Computed values

At the optB86b-vdW level, chalcanthite (CuSO4·5H2O) shows a conventional cell volume (Z = 2) of 359.1 Å³.

At the SevenNet-l3i5 (machine-learned potential) level, RuAg6Pd2 (Immm) shows a conventional cell volume (Z = 2) of 308.4 Å³.

According to r2SCAN, Ba4Pt5Cd (C2/m) has a conventional cell volume of 524.8 Å³ and a number of formula units Z of 2.

According to r2SCAN, Co2Ga3 (P-3m1) has a conventional cell volume (Z = 1) of 66.72 Å³.

According to PBEsol, W2RhAl3 (R-3m) has a conventional cell volume (hexagonal axes, Z = 3) of 257.4 Å³.

At the r2SCAN+rVV10 level, PdSeS (Pca21) shows a conventional cell volume of 246.2 Å³ and a number of atoms in the cell of 12.

According to PBEsol, Ta2Ru (I4/mmm) has a conventional cell volume of 97.21 Å³ and a number of formula units Z of 2.

At the r2SCAN level, Nd3Pt7Sb4 (C2/m) shows a conventional cell volume (28 atoms) of 585.2 Å³ and a volume per atom of 20.90 Å³.

According to PBEsol, yttrium disilicide (YSi2) (P6/mmm) has a conventional cell volume (3 atoms) of 55.87 Å³ and a volume per atom of 18.62 Å³.

At the r2SCAN level, CaZr35 (P-6m2) shows a conventional cell volume of 853.6 Å³ and a number of formula units Z of 1.

According to PET-OMat-S (machine-learned potential), Co3Pt3Ni2 (Fmmm) has a conventional cell volume of 411.1 Å³, a number of atoms in the cell of 32 and a volume per atom of 12.85 Å³.

At the MACE-MPA-0 (machine-learned potential) level, Au7AgCuSn3 (Imm2) shows a conventional cell volume (Z = 2) of 458.2 Å³.

At the r2SCAN level, NiBe4Al (R3m) shows a conventional cell volume (hexagonal axes, 18 atoms) of 171.0 Å³.

At the r2SCAN level, Mn4RhPd3 (Pmmm) shows a conventional cell volume (Z = 1) of 116.2 Å³.

According to r2SCAN, ZrBi (Cmcm) has a conventional cell volume of 609.4 Å³, a number of formula units Z of 12 and a volume per atom of 25.39 Å³.

At the PBE level, In4NSbAs2 (P1) shows a conventional cell volume (Z = 1) of 222.6 Å³ and a volume per atom of 27.83 Å³.

At the MACE-MPA-0 (machine-learned potential) level, lithium copper vanadate (LiCuVO4) (Imma) shows a conventional cell volume of 301.2 Å³ and a number of atoms in the cell of 28.

According to PET-OMat-S (machine-learned potential), Mg7CuO8 (P2/m) has a conventional cell volume (Z = 1) of 154.7 Å³ and a volume per atom of 9.667 Å³.

According to LDA, Sn2TiS3Se3 (P3m1) has a conventional cell volume (Z = 1) of 195.6 Å³.

At the r2SCAN level, La2Pd (Pnma) shows a conventional cell volume of 351.2 Å³ and a number of formula units Z of 4.

According to PET-MAD-S 1.6 (machine-learned potential), Zr4TiV3As4 (C2/m) has a conventional cell volume of 407.9 Å³ and a number of atoms in the cell of 24.

At the r2SCAN level, Mg2PbCl6 (P-31m) shows a conventional cell volume (Z = 1) of 225.8 Å³ and a volume per atom of 25.09 Å³.

At the PET-OMAD-S (machine-learned potential) level, HfZr3Cu2 (P4mm) shows a conventional cell volume of 111.6 Å³ and a number of formula units Z of 1.

According to HSE06, manganese(III) oxide (Mn2O3) (C2/c) has a conventional cell volume of 832.8 Å³ and a number of atoms in the cell of 80.